Compound, Theory, Result
PrPt₂ (100)/strontium hydride bromide (001) interface, r²SCAN+rVV10, shortest distance across 2.77 Å; interface dipole 0.512 eV
magnesium diboride (101̄1)/rubidium iodate (112̄0) interface, r²SCAN+rVV10, shortest distance across 1.32 Å; interface dipole -1.57 eV
I4/mcm CoSn2(110) on C2/m CuNbO3(021), r²SCAN+rVV10, shortest distance across 1.88 Å; interface dipole -0.65 eV
Immm RbO(011) on Fd-3m Si(111), r²SCAN+rVV10, shortest distance across 3.50 Å
trigonal silica (101̄0)/tantalum oxynitride (100) interface, r²SCAN+rVV10, shortest distance across 1.64 Å
P63/mmc Zr(0001) on Pmc21 AlInN2(010) [wurtzite (10-10)], r²SCAN+rVV10, shortest distance across 2.03 Å; interface dipole 0.09 eV
1T'-MoTe₂ (001)/lithium telluride (111) interface, r²SCAN+rVV10, shortest distance across 3.09 Å; interface dipole 0.215 eV
titanium aluminide (101)/gadolinium oxide (110) interface, r²SCAN+rVV10, shortest distance across 1.84 Å; interface dipole 2.62 eV
indium monoselenide (0001) (P6̄m2)/germanium (111) interface, r²SCAN+rVV10, shortest distance across 3.42 Å
titanium disilicide (010) (Fddd)/tungsten disulfide (0001) interface, r²SCAN+rVV10, shortest distance across 2.82 Å; interface dipole 0.17 eV
"xenon difluoride (211)/trigonal silica (101̄1) interface, lattice match 3", r²SCAN+rVV10, shortest distance across 1.58 Å
"Co₂Al₉ (001)/silicon carbide (110) (F4̄3m) interface, lattice match 4", r²SCAN+rVV10, shortest distance across 1.96 Å; interface dipole -0.917 eV
ZrPtGe (100)/rubidium iodide (110) interface, r²SCAN+rVV10, shortest distance across 2.86 Å
"AlTi₄N₃ (0001)/zinc orthostannate (011) [spinel (111)] interface, lattice match 2", r²SCAN+rVV10, shortest distance across 2.03 Å; interface dipole -0.393 eV
I4/mmm In(101) on P-3m1 Ag2BaS2(0001), r²SCAN+rVV10, shortest distance across 2.81 Å; interface dipole -0.118 eV
aluminum (110)/magnesium silicide (111) interface, r²SCAN+rVV10, shortest distance across 2.65 Å; interface dipole 1.16 eV
PtSn (101̄1)/tellurium trioxide (112̄0) interface, r²SCAN+rVV10, shortest distance across 2.05 Å; interface dipole -2.09 eV
"gold (100)/rubidium telluride (110) interface, lattice match 3", r²SCAN+rVV10, shortest distance across 2.85 Å; interface dipole 2.52 eV
nickel disilicide (111)/beryllium oxide (112̄0) interface, r²SCAN+rVV10, shortest distance across 1.86 Å; interface dipole 1.01 eV
P-6m2 MoC(11-20) on R-3c Ga2O3(0001), r²SCAN+rVV10, shortest distance across 2.09 Å; interface dipole -0.375 eV
Fm-3m Ag(111) on Pnma Ca2Si(100), r²SCAN+rVV10, shortest distance across 2.67 Å; interface dipole 2.64 eV
"PZT 50/50 (100) [perovskite (110)]/indium phosphide (110) interface, lattice match 2", r²SCAN+rVV10, shortest distance across 2.13 Å
P21/c MoO2(10-1) on P63/m Si3N4(10-10), r²SCAN+rVV10, shortest distance across 1.67 Å; interface dipole -1.28 eV
Pd₃Te₂ (021)/gallium selenide (0001) (P6₃/mmc) interface, r²SCAN+rVV10, shortest distance across 2.54 Å